First-principles data

Crystal & Space group & experimental value & Method & Result \\
\hline
PdCu8 & No. 139 & - & r2SCAN & a-axis lattice constant 7.673 Å; c 3.626 Å; theoretical density 9.564 g/cc; mean nearest-neighbour (NN) spacing 2.510 Å; shortest interatomic contact 2.499 Å \\
B1 YN & - & a = 4.877 Å (NaCl type, 296 K) & PBE0 & a-axis lattice constant 4.883 Å \\